Task: estimate the r2SCAN meta-GGA result for tetragonal LaAu<sub>2</sub>Al<sub>2</sub> (#139).
Answer: real part of the dielectric constant at a wavelength of 633 nm -3.9 and imaginary part of the relative permittivity at 633 nm 19

Task: estimate the r2SCAN meta-GGA result for Ta2NbRh3 (P4/mmm).
Answer: real part of the dielectric constant at a wavelength of 633 nm 7.1 and imaginary part of the relative permittivity at 633 nm 31

Q: What does r2SCAN meta-GGA give for Sc6Ge2AsS3 (C2/m)?
A: The real part of the dielectric constant at a wavelength of 633 nm is 5.4 and the imaginary part of the relative permittivity at 633 nm is 13.

Task: estimate the r2SCAN meta-GGA result for tetragonal ZrCrAl<sub>6</sub> (#123).
Answer: real part of the dielectric constant at a wavelength of 633 nm 9.3 and imaginary part of the relative permittivity at 633 nm 24

Q: What does r2SCAN meta-GGA give for tetragonal Sc<sub>4</sub>Pd<sub>3</sub>Ga<sub>16</sub> (#123)?
A: The real part of the dielectric constant at a wavelength of 633 nm is -0.66 and the imaginary part of the relative permittivity at 633 nm is 33.